## half-Heusler ZrRhSb
r2SCAN results
entropy of lattice vibrations at 50 K: 7.2 J/(mol K)
entropy of lattice vibrations at 100 K: 30.0 J/(mol K)
entropy of lattice vibrations at 200 K: 70.2 J/(mol K)
entropy of lattice vibrations at 298 K: 97.8 J/(mol K)
entropy of lattice vibrations at 600 K: 148.5 J/(mol K)
entropy of lattice vibrations at 1000 K: 186.3 J/(mol K)

## TmNiP in P6₃/mmc
PBEsol+DMFT at 600 K with a fixed double counting results
remark: 4f levels left out
magnetic-ion character at the poorer band edge in DMFT, set to 0 if gapless or if a wide band determines the gap: 0.00 %
electronic heat capacity coefficient by DMFT: 3.3 mJ/(mol K²)

## Ba₅PN₅ in C2/m
r2SCAN results
hull distance: 0.0 meV/atom
cohesive energy per atom: 4.31 eV/atom
density of states at the Fermi level: 0.21 per eV per atom
γ_bare: 5.6 mJ/(mol K²)
volumetric mass density: 4.96 g/cm³

## La2Cu2GeSi in P-6m2
r2SCAN results
hull distance: 2 meV/atom
cohesive energy per atom: 4.74 eV/atom
density of states at the Fermi level: 0.24 per eV per atom
γ_bare: 3.42 mJ/(mol K²)
volumetric mass density: 6.42 g/cm³

## CsRu₂O₈ in R-3m
r2SCAN results
hull distance: 26 meV/atom
cohesive energy per atom: 4.25 eV/atom
density of states at the Fermi level: 0.64 per eV per atom
γ_bare: 16.6 mJ/(mol K²)
volumetric mass density: 3.73 g/cm³

## CoNi₁₂Cu₃ in P4/mmm
PBEsol+DMFT results
electronic specific-heat coefficient γ: 261.9 mJ/(mol K²)

## SrNi2Si in Pmmn
r2SCAN results
isochoric heat capacity C_V at T = 50 K: 25.2 J/(mol K)
isochoric heat capacity C_V at T = 100 K: 56.8 J/(mol K)
isochoric heat capacity C_V at T = 200 K: 83.2 J/(mol K)
isochoric heat capacity C_V at T = 298 K: 91.2 J/(mol K)
isochoric heat capacity C_V at T = 600 K: 97.6 J/(mol K)
isochoric heat capacity C_V at T = 1000 K: 98.8 J/(mol K)

## ScZr2Ti in Pmmn
r2SCAN results
hull distance: 100 meV/atom
cohesive energy per atom: 4.93 eV/atom
density of states at the Fermi level: 1.09 per eV per atom
γ_bare: 10.28 mJ/(mol K²)
volumetric mass density: 5.17 g/cm³